DFT results

HSE06 run on a-InGaZnO4, As-on-In substitution (remark: this method missed its lab check; a learned potential made the glass; often inside a band) finished: trap level σ over sites (vertical transition +1 → 0, energies from Ev) = 0.24 eV
r²SCAN+rVV10 with HSE06 band edges run on MgCd3S4 [#215], Cd interstitial (remark: further charges may be stable) finished: ZPL energy for hole capture by the 0 charge state = 2.27 eV, dFC (hole capture, initial charge state 0) = 0.51 eV, free-to-bound emission peak (radiative hole capture, initial q = 0) = 1.76 eV, photoluminescence linewidth at 300 K for recombination of a valence-band hole with the defect in charge state 0 = 0.40 eV
r²SCAN+rVV10 run on monoclinic zirconium tritelluride (001)/α-Pt2Si(100) stack finished: work of separation per unit area = 1.40 J/m^2, shortest nearest-neighbour distance across the interface = 2.67 angstrom, work function of ZrTe3 minus that of Pt2Si = -0.456 eV
HSE06 run on a-Hf2Si2N2O5, N interstitial (remark: this method failed its lab check in oxides; a learned potential made the glass; often metastable) finished: std. dev. of the -1/-2 charge transition level (above VBM, over sites) = 0.85 eV
r²SCAN+U run on Cu2NiO2 [#15] (remark: without scattering by spins) finished: a-axis lattice thermal conductivity κ_lat at 300 K (r2SCAN+U, phonon BTE) = 4.56 W m-1 K-1, lattice thermal conductivity along the b axis at 300 K (BTE, r2SCAN+U) = 3.23 W m-1 K-1, r²SCAN+U Boltzmann transport lattice thermal conductivity κ_lat along [001] at 300 K = 6.73 W m-1 K-1, largest eigenvalue of κ_lat (r2SCAN+U, phonon BTE, T = 300 K) = 8.73 W m-1 K-1, average lattice thermal conductivity of the isotopically pure crystal at 300 K (BTE, r2SCAN+U) = 5.57 W m-1 K-1
r²SCAN run on RhIn2 [#123], (110) surface plane, outermost layer a half layer of In, subsurface Rh finished: surface energy per unit area = 1.10 J/m^2
r²SCAN+rVV10 run on SmYBr3 [#12] (remark: 4f levels left out) finished: energy above the convex hull = 0.0 meV atom⁻¹, theoretical density = 5.26 g cm⁻³
r²SCAN with HSE06 band edges run on scheelite-type lanthanum arsenate, As interstitial finished: zero-phonon line for electron capture in charge state +4 = 5.05 eV, Franck–Condon shift for electron capture at charge +4 = 1.31 eV, average phonon energy for electron capture in charge state +4 = 65 meV, lower limit of the Huang-Rhys parameter for electron capture at q = +4 = 20.2, classical energy barrier to non-radiative electron capture by the defect in charge state +4 = 2.66 eV, peak photon energy emitted if electron capture by the +4 charge state is radiative = 3.74 eV